Computed values

Crystal	Symmetry	Theory	Remark	Magnetic moment per formula unit [μB]
orthorhombic Fe2Ir	Cmcm, No. 63	r²SCAN	-	7.0
cubic BaFeO3	Pm-3m, No. 221	LDA+U	-	4.15
trigonal Na5B6C6	P-31m, No. 162	r²SCAN	-	0.00
tetragonal La3DyC8	P4/mmm, No. 123	r²SCAN	4f moments left out	0.00
CaPbO3	C2/m	r²SCAN	-	0.00
orthorhombic HgZn2S3	Fdd2, No. 43	r2SCAN+rVV10	-	0.00
BaLaSi	Pnma	r²SCAN	-	0.86
monoclinic Co3PtPd3Al	C2/c, No. 15	PBEsol	another spin order may be lower	5.78
tetragonal NpRh2Sb2	I4/mmm, No. 139	PBE	-	0.00
tetragonal La3Pt4Ge16	I4/mmm, No. 139	r²SCAN	-	0.00
wurtzite BeO	P6_3mc, No. 186	r²SCAN	-	0.00
TiFeH6	R-3	PBE	-	0.00
tetragonal GeS2	P4_2/nmc, No. 137	HSE06+D3	-	0.00
monoclinic Ag2HgRuF8	P2/m, No. 10	r²SCAN	-	0.00
monoclinic (H3O)Fe2O(AsF6)3F2	C2/m, No. 12	r2SCAN+U+rVV10	-	0.00
monoclinic WI4Br2	C2/m, No. 12	HSE06+D3	-	0.00